First-principles data

[PBEsol] BiPd₂ [No. 139]: average vacancy-set energy = 0.93 eV
[r2SCAN] Sn₂Ni [No. 58]: average vacancy-set energy = 1.37 eV